{"compound": "Ba2BiHfO6", "space_group": "I4/m", "method": "r²SCAN", "unit cell volume (Z = 2) [Å³]": 312.2, "volume per atom [Å³]": 15.61}
{"compound": "Mg2SSe", "space_group": "R-3m, rhombohedral", "method": "PBEsol+D3(BJ)", "conventional cell volume (hexagonal axes, 12 atoms) [Å³]": 216.6}
{"compound": "Ni3PdPt2Fe2", "space_group": "Pmm2, orthorhombic", "method": "PBEsol", "unit cell volume [Å³]": 100.1, "number of atoms in the cell": 8}
{"compound": "Tl2MgP2", "space_group": "P63/mmc, hexagonal", "method": "AM05", "unit cell volume (Z = 2) [Å³]": 244.3, "volume per atom [Å³]": 24.43}
{"compound": "CdPb2TeO6", "space_group": "P21/c, monoclinic", "method": "r²SCAN", "volume of the conventional unit cell (20 atoms) [Å³]": 283.2}
{"compound": "Sn2Si7C", "space_group": "P1, triclinic", "method": "r²SCAN", "unit cell volume [Å³]": 201.3, "number of formula units Z": 1}
{"compound": "V2PdAu5", "space_group": "I4/mmm", "method": "SevenNet-0 (machine-learned potential)", "cell volume [Å³]": 270.7, "number of atoms in the cell": 16}
{"compound": "TaVSn2", "space_group": "I4mm", "method": "r2SCAN+rVV10+SOC", "volume of the conventional unit cell [Å³]": 164.1, "number of atoms in the cell": 8}
{"compound": "magnesium cyanamide (MgCN2)", "space_group": "R-3m, rhombohedral", "method": "optB86b-vdW", "cell volume (hexagonal axes) [Å³]": 130.7, "number of formula units Z": 3}
{"compound": "Nb5Al2C2N", "space_group": "R-3m", "method": "PBEsol", "unit-cell volume (hexagonal axes) [Å³]": 404.1, "number of atoms in the cell": 30, "volume per atom [Å³]": 13.47}
{"compound": "CdLi2GeS4", "space_group": "I-42m, tetragonal", "method": "r²SCAN", "conventional cell volume (16 atoms) [Å³]": 338.2, "volume per atom [Å³]": 21.14}
{"compound": "YLaSeP", "space_group": "R3m, rhombohedral", "method": "PET-MAD-S 1.6 (machine-learned potential)", "volume of the unit cell (hexagonal axes) [Å³]": 309.6, "number of formula units Z": 3}
{"compound": "SmPd2Al3", "space_group": "P6/mmm", "method": "revPBE+D3", "cell volume (Z = 1) [Å³]": 103.3}
{"compound": "antifluorite magnesium stannide", "space_group": "Fm-3m, cubic", "method": "PBE+D3", "conventional cell volume (12 atoms) [Å³]": 302.4}
{"compound": "Li4Co3CrO8", "space_group": "R-3m", "method": "r2SCAN+U", "unit cell volume (hexagonal axes, Z = 3) [Å³]": 394.6}
{"compound": "Zn4MgS3Se2", "space_group": "R3m, rhombohedral", "method": "MACE-MPA-0 (machine-learned potential)", "volume of the unit cell (hexagonal axes) [Å³]": 667.9, "number of atoms in the cell": 30}